Calculated properties

KNaReH9 (space group Pnma) by HSE06 hybrid DFT → computed minimum direct energy gap 6.72 eV, computed band-gap energy (incl. SOC) 6.44 eV, computed minimum direct band gap with spin-orbit coupling 6.49 eV
C12H32Au2Cl8N2O6 (space group P-1) by r2SCAN+SOC → SOC-induced valence-band spin splitting 0.00 meV, valence-band spin-splitting constant 0.00 eV Å, spin splitting of the conduction band 0.00 meV, conduction-band spin-splitting coefficient α 0.00 eV Å
Zr3NO (space group R-3) by SevenNet-0 (machine-learned potential) → volume 14.6 A^3/atom
ilmenite-type potassium metaantimonate by r2SCAN meta-GGA → average K vibrational frequency ωav 147 cm^-1, average Sb vibrational frequency ωav 234 cm^-1, average O vibrational frequency ωav 452 cm^-1
trigonal Ba3Fe2PbO9 (space group P-3m1) by r2SCAN meta-GGA (remark: not the ground state) → minimum optical phonon frequency ω_min at the Γ point (imaginary modes negative) -191.0 cm^-1
chalcopyrite copper aluminium diselenide (space group I-42d) by r2SCANh → unit-cell parameter a 5.596 angstrom, c-axis lattice parameter 11.032 angstrom [experiment: a = 5.617, c = 10.92 Å (chalcopyrite, 298 K)]
orthorhombic Nb5W (space group Cmmm) by r2SCAN meta-GGA → ρ 10.22 g/cm3, formation energy with respect to competing phases 13 meV per atom, cohesive energy per atom 6.69 eV atom⁻¹, D(EF) 1.16 per eV per atom
ZnTe (space group P63mc), Zn on Te's site, site 2b at 1/3 2/3 0.22 by r2SCAN+rVV10 with HSE06 band edges → (+1/+2) level relative to the valence band maximum 0.62 eV, (+1/+2) level's depth below the conduction band minimum 1.71 eV, (0/+1) level relative to the valence band maximum 0.69 eV, (0/+1) level's depth below the conduction band minimum 1.64 eV, (−1/0) level relative to the valence band maximum 1.41 eV, (−1/0) level's depth below the conduction band minimum 0.92 eV
Bi6S2Te7 (space group C2/m), -4.5% biaxial strain in the (100) plane by r2SCAN+D3(BJ) → ρ 7.301 g/cm3, mean nearest-neighbour (NN) spacing 2.945 angstrom, smallest first-neighbour distance of bismuth 2.733 angstrom, distance from Bi to its farthest first-shell neighbor 3.262 angstrom, out-of-plane strain normal to (100) 10.72 %
ZnMoN2 (space group P63mc) by r2SCAN meta-GGA → unit-cell parameter a 2.915 angstrom, c-axis lattice parameter 11.41 angstrom, ρ 7.489 g/cm3, mean nearest-neighbour (NN) spacing 1.986 angstrom, minimum interatomic distance 1.877 angstrom
hexagonal Sc3Zr3PdTe2 (space group P-62m) by r2SCAN meta-GGA → abs(CQ) for Zr 20.7 MHz, maximum zirconium nuclear quadrupole resonance (NQR) frequency 5.84 MHz, EFG tensor eigenvalue Vzz for Pd 12.1 ×10²¹ V/m², asymmetry parameter of the electric field gradient at Pd 0.00, abs(CQ) for Pd 194 MHz, maximum palladium nuclear quadrupole resonance (NQR) frequency 58.2 MHz
monoclinic Rh2Pt5 (space group C2/m) by r2SCAN meta-GGA → EFG tensor eigenvalue Vzz for Rh -0.46 ×10²¹ V/m²
monoclinic Ni5O4(AsO4)2 (space group C2), neutral missing Ni atom (v_Ni), 2a position, fractional coordinates 0, 0.66, 0, nickel-rich environment by r2SCAN+U → total moment difference (final − initial) 2 Bohr magnetons
trigonal Eu3Co2H12 (space group P-3m1) by r2SCAN meta-GGA → magnetic moment at the Co site 0.14 Bohr magnetons
tetragonal Mg2NiRh (space group P4/mmm) by r2SCAN meta-GGA → volume 14.2 A^3/atom
monoclinic TiAuZnAl (space group P2/m) by PBEsol+DMFT → maximum dynamically screened moment of a d shell in the paramagnetic state 0.274 Bohr magnetons, max. d-shell μ_inst 1.717 Bohr magnetons, quasiparticle mass enhancement 1/Z 1.212
triclinic C15H19NO4 (space group P-1) by r2SCAN+rVV10 → ⟨q_Bader⟩(C) 0.30 e, ⟨q_Bader⟩(H) 0.09 e, ⟨q_Bader⟩(O) -1.23 e, ⟨q_Bader⟩(N) -1.33 e
tetragonal ScBeSi (space group I41md) by r2SCAN meta-GGA → lowest principal value of ρe-ph at 300 K from r2SCAN with any correction for spin-orbit interaction 15.60 μΩ·cm
V2Mn3Al (space group Cmmm), +1.6% uniaxial strain along [100], other dimensions held by PET-OMat-S (machine-learned potential) (remark: without LO-TO splitting) → maximum zone-center phonon frequency (no LO-TO splitting) 383 cm^-1
orthorhombic Sc2TeSe2 (space group Immm), Se self-interstitial (Se_i) by HSE06 hybrid DFT (remark: further charges may be stable) → (−1/0) level relative to the valence band maximum 1.32 eV, (−1/0) level's depth below the conduction band minimum 0.02 eV
tetragonal TiTaO4 (space group I41md) by r2SCAN+U → computed minimum direct energy gap 1.25 eV
orthorhombic SrIr2Ga2 (space group Fddd) by r2SCAN meta-GGA → stiffness coefficient c11 107 GPa, stiffness coefficient c12 68.9 GPa, stiffness coefficient c13 77.6 GPa, stiffness coefficient c22 187 GPa, stiffness coefficient c23 92.5 GPa, stiffness coefficient c33 165 GPa
Na2RaFeV2O8 (space group C2/m) by r2SCAN+U → formation energy relative to the convex hull 0.0 meV per atom, ρ 4.70 g/cm3, ΔHf (incl. SOC) -2.449 eV atom⁻¹
Hf2TiO6 (space group Pbcn) by HSE06 hybrid DFT → computed VBM–CBM gap 5.14 eV